Calculations on Ca₂Zn₁₇ [R3̄m] with r2SCAN meta-GGA yield a plasma frequency of 4.81 eV, a rms Fermi velocity of 6.70 ×10⁵ m/s, a resistivity times mean free path of 15.2 ×10⁻¹⁶ Ω m², a lowest plasma frequency of 4.79 eV, a highest plasma frequency of 4.83 eV and a resistivity times mean free path along best axis of 14.9 ×10⁻¹⁶ Ω m².
Calculations on V₃CrRu₄ [Pmmm] with r2SCAN meta-GGA yield a reflectance (450 nm) of 63 %, a reflectance (550 nm) of 61 %, a reflectance (633 nm) of 60 % and a reflectance (650 nm) of 60 %.
Calculations on ScHfP2 [P4/mmm] with BEEF-vdW yield a density of states within about 0.2 eV of the Fermi level of 0.337 states/eV per atom, a mean Fermi velocity of 7.285 10⁵ m/s, a shear modulus (Hill average) of 78.29 GPa, a Young's modulus (Hill average) of 193.7 GPa, an elastic constant C11 of 218.7 GPa and an elastic constant C12 of 110.2 GPa.
Calculations on ThCN [C2/m] with r2SCAN with spin–orbit coupling yield a undoped Seebeck coefficient with scattering by density of states (900 K) of 474 μV/K.
Calculations on MoSbBi [I4/mmm] (+1.5% biaxial strain in the (001) plane) with DFT-LDA (remark: doubtful) yield a density of states within about 0.2 eV of the Fermi level of 0.577 states/eV per atom.
Calculations on Cs₂RbCrH₆ [Fm3̄m] with r2SCAN shifted to the HSE06 gap yield an onset of direct absorption at 10 per μm of 5.71 eV, a direct absorption at 589 nm of 0.00 per μm and an efficiency of an ideal solar cell 0.5 μm thick by direct absorption of 0.0 %.
Calculations on CdBeSe₂ [Pmc2₁] with GW (G0W0 from r2SCAN) yield a calculated band gap of 2.89 eV.
Calculations on K3HoBr6 [P21/c] with r2SCAN+rVV10 yield an electron density of states mass of 6.7 m_e, an effective density of conduction states at 300 K of 4.3e+20 per cm³, a distance to the next conduction band of 0.00 eV, a hole mass of 15 m_e, a hole density of states mass of 17 m_e and an effective density of valence states at 300 K of 1.8e+21 per cm³.
Calculations on Ba₃ZnIrO₆ [C2/c] (at 300 K) with r2SCAN meta-GGA yield a frequency below which heat is carried in 100 nm grains (50%) of 50 cm-1 and a frequency below which heat is carried in 100 nm grains (90%) of 141 cm-1.
With r2SCAN meta-GGA, we obtain for the CdZnTe₂(110)/titanium disilicide interface an interface energy of 1.24 J/m².
With EAM (force field), we obtain for TaW₂Mo [Immm] (at 8 GPa) (remark: without LO-TO splitting) a highest zone-center phonon frequency of 251 cm⁻¹.
With r2SCAN meta-GGA, we obtain for Rb₂Tl₃PuO₆ [C2/m] a volume of 20.4 Å³ per atom.
Calculations on Mg4MnO5 [C2/m] with r2SCAN+U yield a bulk over shear modulus of 1.42, a longitudinal sound speed of 8.94 km/s, a transverse sound speed of 5.39 km/s, a mean sound speed of 5.96 km/s, a Debye temperature of 834 K and a minimum lattice thermal conductivity of 2.4 W/(m K).
Calculations on BaMgAgBi [F-43m] with r2SCAN meta-GGA yield a density of states within about 0.2 eV of the Fermi level of 0.161 states/eV per atom and a mean Fermi velocity of 5.022 10⁵ m/s.
Calculations on RuPdGa₂ [P4/mmm] with r2SCAN meta-GGA yield a nearest neighbours (Pd–Ga) of 2.62 Å and a nearest neighbours (Ru–Ga) of 2.62 Å.
Calculations on CuSeS [P213] with r2SCAN+rVV10 yield a net magnetic moment of 0.00 μB per atom.
Calculations on ScCuAl₄Ge₂ [R3̄m] (+3.6% shear strain between [0001] and [11-20]) with DFT (PBEsol) yield a density of states within about 0.2 eV of the Fermi level of 0.203 states/eV per atom, an energy relative to the unstrained cell of 4.199 meV/atom and a shear stress of 2.136 GPa.
With optB86b-vdW, we obtain for ZnAuAg₃ [Cm] a calculated band gap of 0.00 eV.
With HSE06 hybrid DFT, we obtain for a lithium-on-aluminum antisite in pentalithium aluminate [Pbca] a transition level above valence band (-1/-2) of 2.56 eV and a transition level below conduction band (-1/-2) of 4.07 eV.
With r2SCAN meta-GGA, we obtain for HfZr₄MoN₆ [P3m1] a density of states within about 0.4 eV of the Fermi level of 0.395 states/eV per atom.
With r2SCAN meta-GGA, we obtain for Sr₂SiO₃Cl₂ [I4/m] (remark: without LO-TO splitting) a highest zone-center phonon frequency of 1052 cm⁻¹.
With r2SCAN with spin–orbit coupling, we obtain for Fe₃Co₅ [P4/mmm] a magnetic anisotropy constant of 0.40 MJ/m³, a magnetic anisotropy energy of 0.029 meV per magnetic atom, a magnetic anisotropy field of 0.44 T, a magnetic hardness parameter of 0.31, a bound on the energy product of 657 kJ/m³ and a spin magnetisation of 2.33 T.
Calculations on TlVCl₆ [R3̄] with r2SCAN+rVV10 yield a field gradient Vzz (Tl) of -5.21 ×10²¹ V/m², a field gradient's asymmetry (Tl) of 0.00, a field gradient Vzz (V) of -0.29 ×10²¹ V/m², a field gradient's asymmetry (V) of 0.00, a quadrupole coupling size (V) of 0.366 MHz and a highest NQR line (V) of 0.078 MHz.
With r2SCAN+rVV10, we obtain for Ag2GeTe2S [Cmc21] a volume of 27.4 Å³ per atom.
Calculations on Zr₄Rh₇Si₆ [Im3̄m] with r2SCAN meta-GGA yield a states at the Fermi level per eV per atom of its element (Zr 4d) of 0.47, a states at the Fermi level per eV per atom of its element (Rh 4d) of 0.37 and a states at the Fermi level per eV per atom of its element (Si 3p) of 0.10.
Calculations on Na₃LaCl₆ [R3̄] with r2SCAN+D3(BJ) yield a volume of 27.6 Å³ per atom.
With r2SCAN with HSE06 band edges, we obtain for the germanium(110)/YGe interface an electron barrier of 0.517 eV and a hole barrier of 0.136 eV.
With r2SCAN meta-GGA, we obtain for Rh₂PtIn [I4/mmm] a unscreened plasma energy of free electrons of 3.87 eV, a least unscreened plasma energy over polarisations of 3.81 eV, a lowest plasmon of 20.70 eV, a plasmonic quality −ε1/ε2 at 633 nm of 0.28, a sunlight absorbed by an opaque piece of 34 % and a daylight through a 10 nm film of 16 %.
With r2SCAN meta-GGA, we obtain for zeta′-Au₅Sn (at 10 GPa) a lowest optical phonon at the zone centre (negative if imaginary) of 45.55 cm⁻¹.
Calculations on HgZnO2 [R-3m] with r2SCAN shifted to the HSE06 gap yield a refractive index at 589 nm (across c) of 2.33 and a refractive index at 589 nm (along c) of 2.76.
With r2SCAN+rVV10, we obtain for PdGeTeS₂ [C2/m] a shear modulus of 11.2 GPa, a Young's modulus of 29.5 GPa, a Poisson ratio of 0.32, a density of 5.08 g/cm³, a hydrostatic bulk modulus of 23.0 GPa and a universal anisotropy index of 7.4.
Calculations on n-type carriers in Mg₂ZnS₃ [Cc] with r2SCAN with spin–orbit coupling yield a Seebeck coefficient at 300 K (doping 1e+18 per cm³) of -320 μV/K, a Seebeck coefficient at 300 K (doping 1e+19 per cm³) of -142 μV/K and a Seebeck coefficient at 300 K (doping 1e+20 per cm³) of -38 μV/K.